First-principles data

| Crystal | Space group | Method | Result |
|---|---|---|---|
| CoSi2 | Cmce | DFT-PBE | volume of the unit cell (24 atoms) 300.2 Å³ |
| ZrFe2Sn | Fm-3m | DFT-PBEsol | unit cell volume (16 atoms) 233.9 Å³ |
| Sc2InAlN4 | R-3m | DFT (LDA) | conventional cell volume (hexagonal axes) 252.6 Å³; number of formula units Z 3 |
| Ti4Ga2CN | P-3m1 | PET-MAD-S 1.6 (machine-learned potential) | unit cell volume 106.5 Å³; number of formula units Z 1 |
| L12 AuNi3 | - | DFT (LDA) | unit-cell volume 46.72 Å³; number of atoms in the cell 4 |
| Ti4SnO10 | P-1 | DFT (r2SCAN) | conventional cell volume (Z = 2) 323.4 Å³ |
| Hf2RuNi | Cmmm | PET-OMat-S (machine-learned potential) | unit cell volume 265.6 Å³; number of atoms in the cell 16 |
| Sr3Bi4Sb2O18 | P321 | r²SCAN+rVV10 | unit cell volume 413.1 Å³; number of atoms in the cell 27 |
| RbAuS | Cmcm | vdW-DF3-opt2 | cell volume V (Z = 4) 350.6 Å³ |
| TiFe2Si | Fm-3m | vdW-DF2 | cell volume V 193.4 Å³; number of formula units Z 4; volume per atom 12.09 Å³ |
| ordered Mg0.4Cd0.6S | I-4m2 | DFT (LDA) | conventional cell volume (20 atoms) 460.1 Å³; volume per atom 23.01 Å³ |
| YIn2N3 | C2/c | DFT-PBEsol | unit-cell volume 316.1 Å³; number of atoms in the cell 24 |